We ran r²SCAN on La₂RhAu₃Ga₄ (space group P4̄m2) and found that its stiffness matrix element C11 is 153 GPa, its stiffness matrix element C12 is 64.9 GPa, its stiffness matrix element C13 is 95.4 GPa, its stiffness matrix element C33 is 139 GPa, its stiffness matrix element C44 is 41.7 GPa and its stiffness matrix element C66 is 13.7 GPa. When C₄H₆N₂O₄ (space group P1̄) is calculated with r²SCAN+rVV10, the stiffness matrix element C24 is 4.0 GPa, the stiffness matrix element C25 is -7.7 GPa, the stiffness matrix element C26 is 5.7 GPa, the stiffness matrix element C34 is 2.8 GPa, the stiffness matrix element C35 is -1.5 GPa and the stiffness matrix element C36 is -2.3 GPa. When Ni₆InSb (space group Pmm2) is calculated with r²SCAN, the stiffness matrix element C11 is 299 GPa, the stiffness matrix element C12 is 122 GPa, the stiffness matrix element C13 is 138 GPa, the stiffness matrix element C22 is 270 GPa, the stiffness matrix element C23 is 149 GPa and the stiffness matrix element C33 is 258 GPa. When ordered W₀.₇₅Mo₀.₂₅ (space group Cm) is calculated with r²SCAN, the stiffness matrix element C11 is 507 GPa, the stiffness matrix element C12 is 227 GPa, the stiffness matrix element C13 is 190 GPa, the stiffness matrix element C22 is 510 GPa, the stiffness matrix element C23 is 192 GPa and the stiffness matrix element C33 is 545 GPa. When Sb₂S₃ (space group P2₁/c) is calculated with r²SCAN+rVV10, the stiffness matrix element C46 is 0.7 GPa. We ran r²SCAN on Y₃Ni₂PdIn₃ (space group P6̄2m) and found that its stiffness matrix element C11 is 137 GPa, its stiffness matrix element C12 is 70.3 GPa, its stiffness matrix element C13 is 80.9 GPa, its stiffness matrix element C33 is 108 GPa and its stiffness matrix element C44 is 52.5 GPa. When La₂Ni₅B₄ (space group C2/m) is calculated with r²SCAN, the stiffness matrix element C44 is 62.9 GPa, the stiffness matrix element C55 is 47.8 GPa, the stiffness matrix element C66 is 103 GPa, the stiffness matrix element C15 is 23.7 GPa, the stiffness matrix element C25 is -10.1 GPa and the stiffness matrix element C35 is 1.6 GPa. When La₄YMg₃ (space group P4/mmm) is calculated with r²SCAN, the stiffness matrix element C11 is 51.1 GPa, the stiffness matrix element C12 is 23.7 GPa, the stiffness matrix element C13 is 27.6 GPa, the stiffness matrix element C33 is 40.7 GPa, the stiffness matrix element C44 is 33.3 GPa and the stiffness matrix element C66 is 33.3 GPa. We ran r²SCAN on HfPd₆Zn (space group P4/mmm) and found that its stiffness matrix element C11 is 271 GPa, its stiffness matrix element C12 is 103 GPa, its stiffness matrix element C13 is 162 GPa, its stiffness matrix element C33 is 221 GPa, its stiffness matrix element C44 is 97.8 GPa and its stiffness matrix element C66 is 26.8 GPa. When AgGaTeSe (space group Cc) is calculated with r²SCAN+rVV10 and r²SCAN, the stiffness matrix element C44 is 23.1 GPa, the stiffness matrix element C55 is 22.0 GPa, the stiffness matrix element C66 is 12.4 GPa, the stiffness matrix element C15 is -2.4 GPa, the stiffness matrix element C25 is 2.9 GPa and the stiffness matrix element C35 is -0.1 GPa. We ran r²SCAN on TiIr6Al5 (space group Immm) and found that its stiffness matrix element C44 is 135 GPa, its stiffness matrix element C55 is 168 GPa and its stiffness matrix element C66 is 137 GPa. When TiVMo3 (space group Cmcm) is calculated with r²SCAN, the stiffness matrix element C44 is 19.9 GPa, the stiffness matrix element C55 is 105 GPa and the stiffness matrix element C66 is 51.3 GPa. When AlSb₂Te₂BrCl₄ (space group C2/c) is calculated with r²SCAN+rVV10, the stiffness matrix element C11 is 42.7 GPa, the stiffness matrix element C12 is 10.1 GPa, the stiffness matrix element C13 is 11.5 GPa, the stiffness matrix element C22 is 48.1 GPa, the stiffness matrix element C23 is 22.4 GPa and the stiffness matrix element C33 is 32.5 GPa. When Ca₃Al₂Si₃ (space group Cmcm) is calculated with r²SCAN, the stiffness matrix element C11 is 112 GPa, the stiffness matrix element C12 is 23.9 GPa, the stiffness matrix element C13 is 36.5 GPa, the stiffness matrix element C22 is 76.0 GPa, the stiffness matrix element C23 is 31.6 GPa and the stiffness matrix element C33 is 86.4 GPa. When PbAl2I2Br6 (space group C2/m) is calculated with r²SCAN+rVV10, the stiffness matrix element C46 is -2.4 GPa. We ran r²SCAN on Zr₆Si₂P (space group P6̄2m) and found that its stiffness matrix element C11 is 248 GPa, its stiffness matrix element C12 is 80.9 GPa, its stiffness matrix element C13 is 93.5 GPa, its stiffness matrix element C33 is 207 GPa and its stiffness matrix element C44 is 93.3 GPa. When NiPt₂Si₂ (space group P1̄) is calculated with r²SCAN, the stiffness matrix element C24 is 40.6 GPa, the stiffness matrix element C25 is -0.8 GPa, the stiffness matrix element C26 is 1.8 GPa, the stiffness matrix element C34 is 6.0 GPa, the stiffness matrix element C35 is 3.0 GPa and the stiffness matrix element C36 is -1.3 GPa. When K3NpMo2O10 (space group P-1) is calculated with r²SCAN, the stiffness matrix element C45 is -2.8 GPa, the stiffness matrix element C46 is -3.5 GPa and the stiffness matrix element C56 is 3.3 GPa. When Y₂Mn₂Si₂C (space group C2/m) is calculated with r²SCAN, the stiffness matrix element C46 is 4.1 GPa. When C₉H₁₀N₄O₄ (space group P1̄) is calculated with r²SCAN+rVV10, the stiffness matrix element C45 is 6.0 GPa, the stiffness matrix element C46 is 1.8 GPa and the stiffness matrix element C56 is 2.2 GPa. We ran r²SCAN on V₆GaP (space group Pm3̄) and found that its stiffness matrix element C11 is 351 GPa, its stiffness matrix element C12 is 124 GPa and its stiffness matrix element C44 is 78.6 GPa. When Er₂CoSi₂ (space group C2/m) is calculated with r²SCAN, the stiffness matrix element C11 is 191 GPa, the stiffness matrix element C12 is 73.1 GPa, the stiffness matrix element C13 is 52.1 GPa, the stiffness matrix element C22 is 209 GPa, the stiffness matrix element C23 is 51.1 GPa and the stiffness matrix element C33 is 212 GPa. We ran r²SCAN+rVV10 on AgZn₂AlTe₄ (space group I4̄2m) and found that its stiffness matrix element C11 is 69.5 GPa, its stiffness matrix element C12 is 41.4 GPa, its stiffness matrix element C13 is 43.0 GPa, its stiffness matrix element C33 is 68.2 GPa, its stiffness matrix element C44 is 28.6 GPa and its stiffness matrix element C66 is 28.3 GPa. We ran r²SCAN on MgTi₄N₅ (space group Immm) and found that its stiffness matrix element C11 is 536 GPa, its stiffness matrix element C12 is 133 GPa, its stiffness matrix element C13 is 135 GPa, its stiffness matrix element C22 is 565 GPa, its stiffness matrix element C23 is 131 GPa and its stiffness matrix element C33 is 520 GPa. We ran r²SCAN on ordered Ba₀.₅Sr₀.₅AgTeF (space group P4mm) and found that its stiffness matrix element C11 is 90.6 GPa, its stiffness matrix element C12 is 27.6 GPa, its stiffness matrix element C13 is 38.8 GPa, its stiffness matrix element C33 is 54.6 GPa, its stiffness matrix element C44 is 21.3 GPa and its stiffness matrix element C66 is 18.8 GPa. When Sc₃RuAu₂ (space group P4/mmm) is calculated with r²SCAN, the stiffness matrix element C11 is 195 GPa, the stiffness matrix element C12 is 89.7 GPa, the stiffness matrix element C13 is 101 GPa, the stiffness matrix element C33 is 169 GPa, the stiffness matrix element C44 is 47.1 GPa and the stiffness matrix element C66 is 47.2 GPa. When Y₃CoNi (space group C2/m) is calculated with r²SCAN, the stiffness matrix element C44 is 29.0 GPa, the stiffness matrix element C55 is 16.2 GPa, the stiffness matrix element C66 is 28.5 GPa, the stiffness matrix element C15 is -1.2 GPa, the stiffness matrix element C25 is 8.0 GPa and the stiffness matrix element C35 is -1.2 GPa. We ran r²SCAN on Y₃Rh₄Ge₄ (space group Immm) and found that its stiffness matrix element C11 is 207 GPa, its stiffness matrix element C12 is 109 GPa, its stiffness matrix element C13 is 97.8 GPa, its stiffness matrix element C22 is 236 GPa, its stiffness matrix element C23 is 84.9 GPa and its stiffness matrix element C33 is 254 GPa. We ran r²SCAN on Zr₁₅N₁₆ (space group P1̄) and found that its stiffness matrix element C44 is 141 GPa, its stiffness matrix element C55 is 167 GPa, its stiffness matrix element C66 is 162 GPa, its stiffness matrix element C14 is -10.5 GPa, its stiffness matrix element C15 is 23.6 GPa and its stiffness matrix element C16 is -20.7 GPa. We ran r²SCAN+rVV10 on C15H16O4S (space group P-1) and found that its stiffness matrix element C11 is 21.2 GPa, its stiffness matrix element C12 is 8.3 GPa, its stiffness matrix element C13 is 8.6 GPa, its stiffness matrix element C22 is 21.4 GPa, its stiffness matrix element C23 is 9.2 GPa and its stiffness matrix element C33 is 16.7 GPa. We ran r²SCAN+U on LiBaCrF₆ (space group P2₁/c) and found that its stiffness matrix element C44 is 26.5 GPa, its stiffness matrix element C55 is 30.2 GPa, its stiffness matrix element C66 is 27.4 GPa, its stiffness matrix element C15 is -1.7 GPa, its stiffness matrix element C25 is 0.6 GPa and its stiffness matrix element C35 is -8.9 GPa. We ran r²SCAN+rVV10 on Bi₄SnS₇ (space group Cm) and found that its stiffness matrix element C44 is 16.6 GPa, its stiffness matrix element C55 is 22.7 GPa, its stiffness matrix element C66 is 33.4 GPa, its stiffness matrix element C15 is -12.8 GPa, its stiffness matrix element C25 is -3.8 GPa and its stiffness matrix element C35 is -5.4 GPa.